r2SCAN+rVV10 run on C3H3O2N4I (P-1) finished: single-crystal elastic constant C24 = 0.4 GPa, single-crystal elastic constant C25 = 2.2 GPa, single-crystal elastic constant C26 = 4.5 GPa, single-crystal elastic constant C34 = -1.1 GPa, single-crystal elastic constant C35 = 3.5 GPa, single-crystal elastic constant C36 = -1.5 GPa
r2SCAN run on silicon (No. 227), migration of the C_Si–V_Si pair, diamond-cubic, -1 charge state, unpaired electrons: 1 finished: barrier to long-range migration in three dimensions = 2.77 eV, energy at the top of the highest solute-atom jump = 2.77 eV
r2SCAN run on Y8SiSe4S3 (No. 166), (01-12) facet, outermost layer 2 Y, subsurface Se2S2 and, on the other side, outermost layer Y4SiSe2S, subsurface 2 Y finished: average surface energy = 0.70 J/m2, directionally averaged mean tensile surface stress f = 1.5 N/m
r2SCAN run on AlIr2NbLa (No. 119) finished: average partial charge on lanthanum by Bader partitioning = 1.56 e, average partial charge on niobium by Bader partitioning = 1.15 e, average partial charge on iridium by Bader partitioning = -2.26 e, average partial charge on aluminum by Bader partitioning = 1.81 e
r2SCAN with independent particles and HSE06's gap run on Sr(N3)2 (Fddd) finished: Abbe number = 24.8, spread in the absorption edge across light polarizations = 0.24 eV, ion-clamped dielectric constant within the independent-particle approximation (IPA) = 3.47, theoretical maximum solar cell efficiency for a film 500 nm thick = 0.0 %, linear absorption coefficient at a wavelength of 589 nm = 0.00 per μm
r2SCAN run on CuHg2BS4 (I-4), -0.75% uniaxial strain along [100] finished: lowest optical phonon frequency at Γ (imaginary shown as negative) = 34.56 cm⁻¹
r2SCAN+rVV10 run on TiCsPo2 (No. 15) finished: nearest-neighbour bond length d(Ti–Po) = 2.75 Å, nearest-neighbour bond length d(Cs–Po) = 3.96 Å
r2SCAN run on β-molybdenum diboride, temperature: 600 K finished: phonon frequency at which cumulative κ_lat reaches 50% of the total = 131 cm⁻¹, phonon frequency at which cumulative κ_lat reaches 90% of the total = 230 cm⁻¹
r2SCAN+U run on melilite-type MnBa2Ge2O7 finished: single-crystal elastic constant C11 = 121 GPa, single-crystal elastic constant C12 = 66.5 GPa, single-crystal elastic constant C13 = 54.4 GPa, single-crystal elastic constant C33 = 114 GPa, single-crystal elastic constant C44 = 31.3 GPa, single-crystal elastic constant C66 = 35.9 GPa
HSE06 run on AlAuTi (No. 194), under biaxial strain of +1.5% in the (10-10) plane finished: density of states within about 0.2 eV of the Fermi energy = 0.572 states/eV per atom, energy relative to the unstrained structure = 5.508 meV/atom, direction-averaged in-plane stress σ_ip (positive for tension) = 3.761 GPa
r2SCAN run on RuY8 (No. 189) finished: nearest-neighbour bond length d(Y–Ru) = 2.86 Å, NN Y–Y separation = 3.41 Å
r2SCAN+rVV10 run on amorphous IGTO (Sn:Ga:In = 71:21:8) (remark: a learned potential made the glass) finished: mass per unit volume = 6.41 g cm⁻³